Q: What does rVV10 give for AsNb$_2$Rb$_3$Se$_{11}$ (No. 9)?
A: The cell volume is 2024 Å³, the number of atoms in the cell is 68 and the volume per atom is 29.77 Å³.

Task: estimate the r2SCAN meta-GGA result for C$_3$Ge$_3$Sc$_4$V$_2$ (No. 15).
Answer: conventional cell volume 698.4 Å³ and number of atoms in the cell 48

Task: estimate the r2SCAN meta-GGA result for Ag$_2$GeSe$_3$TeZn (No. 40).
Answer: conventional cell volume (Z = 4) 843.0 Å³ and volume per atom 26.34 Å³

Q: What does SevenNet-0 (machine-learned potential) give for O$_6$PbSrTi$_2$ (No. 121)?
A: The volume of the conventional unit cell (20 atoms) is 247.6 Å³.

Q: What does PET-OMat-S (machine-learned potential) give for ordered In$_{0.25}$Ga$_{0.25}$Al$_{0.5}$Sb (No. 8)?
A: The unit cell volume is 506.2 Å³ and the number of atoms in the cell is 16.

Q: What does SevenNet-0 (machine-learned potential) give for Co$_4$LaP$_4$Y (No. 12)?
A: The unit cell volume (Z = 2) is 293.7 Å³.

Task: estimate the LAK result for CsDyTe$_3$Zn (No. 63).
Answer: unit-cell volume (24 atoms) 915.6 Å³ and volume per atom 38.15 Å³

Task: estimate the r2SCAN meta-GGA result for L21 Cu$_2$InZr.
Answer: volume of the unit cell (16 atoms) 260.5 Å³

Q: What does r2SCAN meta-GGA give for AgBa$_2$I$_6$Tl (No. 146)?
A: The volume of the unit cell (hexagonal axes) is 1408 Å³, the number of atoms in the cell is 30 and the volume per atom is 46.94 Å³.

Q: What does DFT-LDA give for LiScIrAs (F-43m)?
A: The volume of the unit cell is 227.8 Å³, the number of atoms in the cell is 16 and the volume per atom is 14.24 Å³.

Task: estimate the PBEsol+D3(BJ) result for CdLi$_2$SiTe$_4$ (No. 121).
Answer: volume of the unit cell (16 atoms) 456.0 Å³

Q: What does PET-MAD-S 1.6 (machine-learned potential) give for VTaGe4 (P-1)?
A: The cell volume (6 atoms) is 91.29 Å³ and the volume per atom is 15.22 Å³.

Task: estimate the optB88-vdW result for BiSeI (bismuth selenide iodide) (No. 62).
Answer: unit cell volume (12 atoms) 405.7 Å³ and volume per atom 33.81 Å³

Task: estimate the r2SCAN meta-GGA result for Zr2SiO6 (C2/c).
Answer: unit-cell volume 379.8 Å³ and number of atoms in the cell 36

Q: What does DFT-LDA give for OsGe2 (C2/m)?
A: The conventional cell volume (12 atoms) is 182.6 Å³ and the volume per atom is 15.22 Å³.

Task: estimate the r2SCAN meta-GGA result for NaCl-type barium monoselenide.
Answer: cell volume 293.7 Å³ and number of formula units Z 4

Q: What does HSE06 hybrid DFT give for HfO$_3$Rb$_2$ (No. 62)?
A: The cell volume is 469.9 Å³, the number of formula units Z is 4 and the volume per atom is 19.58 Å³.

Q: What does DFT (PBEsol) give for Pd$_2$Sn (No. 189)?
A: The cell volume V (9 atoms) is 149.5 Å³.

Task: estimate the HSE06 hybrid DFT result for trirutile lithium hexafluorogermanate.
Answer: unit cell volume (Z = 2) 186.6 Å³

Q: What does r2SCAN meta-GGA give for Pt$_{12}$Sc$_3$Ta (No. 123)?
A: The unit cell volume (16 atoms) is 251.5 Å³.

Q: What does PET-OMAD-S (machine-learned potential) give for C15 ZrV2 (Fd-3m)?
A: The cell volume (24 atoms) is 381.6 Å³.

Task: estimate the r2SCAN meta-GGA result for MgZn3Po4 (P-43m).
Answer: unit cell volume 263.8 Å³ and number of formula units Z 1

Task: estimate the PBE0 result for γ-Ca2SiO4 (Pnma).
Answer: unit cell volume (28 atoms) 385.3 Å³ and volume per atom 13.76 Å³

Task: estimate the r2SCAN meta-GGA result for BaGa$_2$O$_4$ (barium gallate) (No. 182).
Answer: volume of the unit cell 222.9 Å³, number of formula units Z 2 and volume per atom 15.92 Å³